Simulation summary

crystal	symmetry	functional	result
Zr4NbTe4	I4/m, No. 87	r²SCAN	states at the Fermi level 0.46 per eV per atom
CsLuBeSe3	Cmcm, No. 63	r²SCAN+rVV10	electron density of states mass 0.70 m_e; effective density of conduction states at 300 K 1.5e+19 per cm³; distance to the next conduction band 0.36 eV; hole mass 0.61 m_e; hole density of states mass 1.2 m_e; effective density of valence states at 300 K 3.3e+19 per cm³